Calculated properties

When cubic Cr4GeSe8 [F-43m] is calculated with r²SCAN (remark: the magnetic order is undecided), the largest atomic moment is 2.88 μB, the magnetisation is 0.00 T, the size of the spin polarisation at Fermi level is 0.00 % and the lead of parallel spins over the best other order is -1 meV per magnetic atom.
We ran r²SCAN on hexagonal Mn5FeGe3 [P63/mcm] (remark: the magnetic order is undecided) and found that its largest atomic moment is 3.51 μB, its magnetisation is 0.00 T, its size of the spin polarisation at Fermi level is 0.00 % and its lead of parallel spins over the best other order is -8 meV per magnetic atom.